Calculated properties

intermetallic MgAu3In in No. 8; DFT (r2SCAN); bare plasma frequency ωpl: 6.43 eV; Fermi-surface rms average of vF: 11.5 ×10⁵ m/s; ρλ: 14.4 ×10⁻¹⁶ Ω m²; plasma frequency along the direction where it is lowest: 5.98 eV; plasma frequency along the direction where it is highest: 7.22 eV; ρ × λ (best axis): 11.6 ×10⁻¹⁶ Ω m²
intermetallic SrNiZn2 in No. 63; DFT (r2SCAN); bare plasma frequency ωpl: 4.51 eV; Fermi-surface rms average of vF: 5.33 ×10⁵ m/s; ρλ: 14.2 ×10⁻¹⁶ Ω m²; plasma frequency along the direction where it is lowest: 3.02 eV; plasma frequency along the direction where it is highest: 5.25 eV; ρ × λ (best axis): 11.6 ×10⁻¹⁶ Ω m²
intermetallic NbPd3Pt4 in No. 139; DFT (r2SCAN); bare plasma frequency ωpl: 3.98 eV; Fermi-surface rms average of vF: 3.78 ×10⁵ m/s; ρλ: 13.3 ×10⁻¹⁶ Ω m²; plasma frequency along the direction where it is lowest: 3.00 eV; plasma frequency along the direction where it is highest: 4.39 eV; ρ × λ (best axis): 11.3 ×10⁻¹⁶ Ω m²
manganese iron zinc carbide (Mn2FeZnC) in No. 123; DFT (r2SCAN); bare plasma frequency ωpl: 2.38 eV; Fermi-surface rms average of vF: 2.65 ×10⁵ m/s; ρλ: 25.3 ×10⁻¹⁶ Ω m²; plasma frequency along the direction where it is lowest: 2.32 eV; plasma frequency along the direction where it is highest: 2.49 eV; ρ × λ (best axis): 24.4 ×10⁻¹⁶ Ω m²